Computed values

Ti$_{3}$BiTe [P4/nmm] was studied in DFT (r2SCAN), where its theoretical density equals 6.85 g/cm³, its decomposition energy (negative if stable) equals 111 meV/atom, its cohesive energy equals 4.10 eV/atom and its density of states at the Fermi energy equals 0.69 per eV per atom. Zr$_{8}$Os$_{13}$Si$_{3}$ [P-3m1] was studied in DFT (r2SCAN), where its theoretical density equals 13.88 g/cm³, its decomposition energy (negative if stable) equals 102 meV/atom, its cohesive energy equals 7.39 eV/atom and its density of states at the Fermi energy equals 0.90 per eV per atom.